First-principles data

| Compound | Symmetry | Method | Volume of the unit cell [Å³] | Number of formula units Z | Volume per atom [Å³] |
|---|---|---|---|---|---|
| ScGe3As5 | P3m1 | r²SCAN+rVV10 | 1623 | 8 | 22.54 |